According to HSEsol, Sc2OsNi [P4/mmm] has an elastic constant C33 of 258.8 GPa, an elastic constant C44 of 59.31 GPa, a Poisson's ratio (Hill average) of 0.280, a longitudinal speed of sound in a polycrystal of 5.263 km/s, a transverse speed of sound in a polycrystal of 2.908 km/s and an elastic Debye temperature of 385.5 K. At the HSE06 hybrid DFT level, CaLa2Se3 [P-3m1] shows an elastic constant C33 of 94.93 GPa, an elastic constant C44 of 49.94 GPa, a Poisson's ratio (Hill average) of 0.269, a longitudinal speed of sound in a polycrystal of 4.424 km/s, a transverse speed of sound in a polycrystal of 2.489 km/s and an elastic Debye temperature of 272.8 K.